Simulation summary

With SCAN, we obtain for Ga2AlP2As in I-4m2 a computed lowest direct band-gap energy E_dir of 1.777 eV. Calculations on Ge0.13P0.1Te0.37S0.4 glass with r²SCAN+rVV10 (remark: a learned potential made the glass; the alloy has partly unmixed) yield a static dielectric constant (electronic + ionic) of 14.5. With r²SCAN+U, we obtain for the cesium zinc cobalt fluoride Cs3Zn2CoF9 in R-3m a CBM effective mass of 12.00 mₑ. Calculations on O_As in Be2Si2As3P in C2 (crystallographic site 2a located at 0, 0.24, 0) with r²SCAN with HSE06 band edges yield a transition level ε(1+/1-) measured from the VBM of 1.09 eV and a transition level ε(1+/1-) measured down from the CBM of 0.51 eV. With r²SCAN shifted to the HSE06 gap, we obtain for the silver mercury technetium fluoride Ag2HgTcF8 in P2/m an absorption threshold for vertical transitions at α = 1 μm⁻¹ of 3.40 eV, a computed absorption onset relative to the band gap of 0.56 eV, an absorption threshold for vertical transitions at α = 10 μm⁻¹ of 4.02 eV, an α_dir(589 nm) of 0.00 per μm and a limiting efficiency of a 0.5-micrometre-thick solar cell based on the direct absorption spectrum of 1.8 %. Calculations on the Al_Zr–Al_Zr pair in baddeleyite (ZrO2) with HSE yield a metastable acceptor ionization energy (0/1-) of 2.46 eV, a metastable transition level ε(0/1-) measured down from the CBM of 2.75 eV, a metastable transition level ε(1-/2-) measured from the VBM of 1.18 eV and a metastable transition level ε(1-/2-) measured down from the CBM of 4.03 eV. Calculations on the (10-10) surface of Ni3Sn in P63/mmc (slab: large) with BEEF-vdW, on RPBE's structures yield a H adsorption energy (BEEF-vdW) of -0.35 eV, a S adsorption energy (BEEF-vdW) of -1.54 eV and an E_ads(H) − E_ads(S) (BEEF-vdW) of 1.19 eV. With r²SCAN+U+rVV10, we obtain for Co2Br3Cl in Pmm2 a hole effective mass along [100] of 1.0 mₑ and a mh* (∥ b) of 2.2 mₑ. Calculations on the strontium yttrium bismuth oxide Sr2YBiO6 in C2/m with r²SCAN yield an effective hole mass along a direction 14° from the a axis of 1.5 mₑ, an effective mass of holes at 14° to the ab-plane normal of 3.1 mₑ and a mh* (∥ b) of 4.2 mₑ. With HSE, we obtain for negative charge carriers (e⁻) in Sb8Se9S3 in P-1 a thermopower S with 1e+18 carriers/cm³ at 900 K of -624 uV/K, a thermopower S with 1e+19 carriers/cm³ at 900 K of -426 uV/K, a thermopower S with 1e+20 carriers/cm³ at 900 K of -231 uV/K and a thermopower S with 1e+21 carriers/cm³ at 900 K of -66 uV/K. With r²SCAN, we obtain for Y4Ti3O12 in P-1 a bulk modulus K of 140 GPa. Calculations on the rubidium plutonium oxide Rb4PuO5 in I4 with r²SCAN+U yield an average atomic basin volume of rubidium from Bader analysis of 26.2 Å3, an average atomic basin volume of plutonium from Bader analysis of 16.7 Å3 and an average atomic basin volume of oxygen from Bader analysis of 17.4 Å3.